Simulation summary

crystal & symmetry & method & result \\
\hline
D03 Fe3Ga & Fm-3m & r2SCAN+rVV10 & magnetic moment 7.67 μB per formula unit \\
Cu3MgGaGeO6 & C2, monoclinic & r2SCAN meta-GGA & total magnetic moment 0.00 μB/formula unit \\
Fe5Co24 & I-43m & r2SCAN meta-GGA & total magnetic moment 57.86 μB/formula unit \\
K2Ni(CO3)2 & R-3m & r2SCAN+U & total magnetic moment 0.00 μB per formula unit \\